Computed values

Calculations on Y4MgS7 [Cm] with HSE06 yield a calculated energy band gap of 1.83 eV.
With r2SCAN, we obtain for orthorhombic PdLa₃Si₃ [Imm2] a modulus of rigidity of 31.4 GPa, a Young's modulus of elasticity of 82.3 GPa, a lateral contraction ratio ν of 0.31, a density of 5.88 g/cm³, a hydrostatic bulk modulus of 72.6 GPa and a universal anisotropy index A^U of 0.31.